Compound & Space group & Case & Method & Result \\
\hline
Tl2BrI & P4/mmm & - & PBE & m_h* (harmonic average over directions) 0.376 m_e; isotropic shear modulus μ (Hill approximation) 6.17 GPa; modulus of elasticity (Hill average) 16.24 GPa; elastic constant C11 22.87 GPa; elastic constant C12 15.99 GPa \\
Ti₂Sn & Pnma, no. 62 & NM calculation & r²SCAN & formation energy -0.37 eV/atom \\
GaSb doped to 10^20.6 cm⁻³ with magnesium, grown at 700 °C in 10^−1 bar of hydrogen with the anion chemical potential a fraction 0.75 of the way from the anion-poor to the anion-rich limit, and subsequently annealed at 400 °C & - & - & VASP (PBEsol) & log10 of the free hole concentration p in cm⁻³ 20.48; decimal logarithm of the compensation charge density in cm⁻³ 19.51; dopant supersaturation 0.259 eV \\
KNa₂AlF₆ & Fm-3m, no. 225 & - & HSE06 & calculated electronic band gap 7.49 eV \\